First-principles data

According to hybrid DFT (HSE06), ordered In0.5Al0.25Ga0.25S [C2, monoclinic] has a computed band-gap energy of 1.43 eV.